{"formula": "tetragonal CuZnSn2As4", "sg": "I-4, No. 82", "xc": "r²SCAN+rVV10", "reflectance at a wavelength of 450 nm [%]": 34, "reflectance at a wavelength of 550 nm [%]": 33, "reflectance at a wavelength of 633 nm [%]": 35, "reflectance at a wavelength of 650 nm [%]": 35}
{"formula": "tetragonal ordered In0.4Al0.6P", "sg": "I-4m2, No. 119", "xc": "r²SCAN", "calculated electronic band gap [eV]": 1.89}
{"formula": "fayalite (Fe2SiO4)", "xc": "PBEsol+DMFT at 600 K", "smaller of the magnetic-ion shares of the valence and conduction band edge states in DMFT, taken as 0 when no gap exists or a wide band sets it [%]": 0.00}
{"formula": "tetragonal BeCu2GeS4", "sg": "I-4, No. 82", "xc": "GGA-PBEsol", "cell volume per atom [Å³ per atom]": 16.8}
{"formula": "triclinic Te3SeO8", "sg": "P-1, No. 2", "xc": "r²SCAN+rVV10", "conduction-band effective mass [m₀]": 1.40}
{"formula": "trigonal Mg4As2O9", "sg": "P-3c1, No. 165", "xc": "G0W0 with spin-orbit coupling", "calculated electronic band gap [eV]": 6.59}
{"formula": "monoclinic Ba2Mg3F10", "sg": "C2/m, No. 12", "case": "aluminum atom occupying a magnesium lattice site (Al_Mg), site 4i at 0.32 0 0.98", "xc": "HSE", "(-/+) CTL above the VBM [eV]": 8.40, "(-/+) CTL below the CBM [eV]": 1.08}
{"formula": "Pt3Ti/amorphous Al2O3 interface", "xc": "r²SCAN with HSE06 band edges", "remark": "a learned potential made the glass; doubtful", "Schottky barrier Φp [eV]": 3.49}
{"formula": "orthorhombic Ba8RhAu3", "sg": "C222, No. 21", "xc": "r²SCAN", "principal component of the electric field gradient at the rhodium site [×10²¹ V/m²]": -0.91, "EFG asymmetry parameter η at the Rh site": 0.45}
{"formula": "monoclinic Mg6Ga2Al", "sg": "C2/m, No. 12", "xc": "r²SCAN", "ε2^inter(3 eV)": 6.1, "ε2^inter(5 eV)": 1.2}
{"formula": "tetragonal Pb4Bi2O", "sg": "I4/mmm, No. 139", "xc": "r²SCAN", "calculated electronic band gap [eV]": 0.00}
{"formula": "tetragonal Y2ZnGa", "sg": "P4/mmm, No. 123", "xc": "r²SCAN", "principal component of the electric field gradient at the yttrium site [×10²¹ V/m²]": -0.30, "EFG asymmetry parameter η at the Y site": 0.00, "principal component of the electric field gradient at the zinc site [×10²¹ V/m²]": 2.17, "EFG asymmetry parameter η at the Zn site": 0.00, "magnitude of CQ(Zn) [MHz]": 6.40, "highest nuclear quadrupole resonance frequency of zinc [MHz]": 1.92}